DFT results

r²SCAN gives monoclinic Y4SiSeS2 in P2/m a CIE 1976 lightness of 61, a CIELAB a* of -2, a CIE b* of 4 and a C* (CIELAB color) of 4.
GGA-PBEsol predicts that rhombohedral ScLuCS in R3m has an average volume per atom of 16 Å³ per atom.